## Ba2LuO3(O2) in Pmmn
r2SCAN results
remark: the magnetic order is undecided
maximum local magnetic moment: 0.31 μ_B
saturation magnetization: 0.09 T
abs(P(EF)): 75 %
E(lowest non-FM order) − E(FM): 0.0 meV per magnetic atom

## MnSiN2 in Pna21
r2SCAN results
maximum local magnetic moment: 3.87 μ_B
saturation magnetization: 0.00 T
E(lowest non-FM order) − E(FM): -264 meV per magnetic atom

## Zn4MoN4 in P-43m
r2SCAN results
maximum local magnetic moment: 0.94 μ_B
saturation magnetization: 0.00 T
abs(P(EF)): 0.00 %
E(lowest non-FM order) − E(FM): -14 meV per magnetic atom

## FePd3 in I4/mmm
r2SCAN results
maximum local magnetic moment: 3.52 μ_B
saturation magnetization: 0.85 T
abs(P(EF)): 33 %
E(lowest non-FM order) − E(FM): 124 meV per magnetic atom
experimental value: FePd3 (Cu3Au type, Pm-3m): ordered moment 2.7 μB (for Fe), saturation moment per atom 1.06 μB (300 K)

## Mn2AlGe2 in P4/nmm
r2SCAN results
remark: the magnetic order is undecided
maximum local magnetic moment: 3.75 μ_B
saturation magnetization: 0.10 T
abs(P(EF)): 1 %
E(lowest non-FM order) − E(FM): -50 meV per magnetic atom

## Mn5Co6Ga in Cmmm
r2SCAN results
maximum local magnetic moment: 3.02 μ_B
saturation magnetization: 1.70 T
abs(P(EF)): 84 %
E(lowest non-FM order) − E(FM): 32 meV per magnetic atom

## Ag4RuO5 in P-1
r2SCAN results
maximum local magnetic moment: 1.29 μ_B
saturation magnetization: 0.00 T
E(lowest non-FM order) − E(FM): -42.6 meV per magnetic atom

## Fe3Ir4Ga in Im-3m
r2SCAN results
maximum local magnetic moment: 3.36 μ_B
saturation magnetization: 0.00 T
abs(P(EF)): 0.00 %
E(lowest non-FM order) − E(FM): -134 meV per magnetic atom

## Ba3IrO6 in P21/c
r2SCAN+rVV10 results
maximum local magnetic moment: 1.18 μ_B
saturation magnetization: 0.00 T
E(lowest non-FM order) − E(FM): -27 meV per magnetic atom

## Na4CuO3 in Cc
r2SCAN+U+rVV10 results
remark: the magnetic order is undecided
maximum local magnetic moment: 0.59 μ_B
saturation magnetization: 0.10 T
E(lowest non-FM order) − E(FM): 0.0 meV per magnetic atom

## CeIr2Ge2 in P4/nmm
r2SCAN results
remark: the magnetic order is undecided
maximum local magnetic moment: 0.80 μ_B
saturation magnetization: 0.10 T
abs(P(EF)): 35 %
E(lowest non-FM order) − E(FM): 1 meV per magnetic atom

## Ba2Ir3O8 in C2/m
r2SCAN results
maximum local magnetic moment: 0.29 μ_B
saturation magnetization: 0.00 T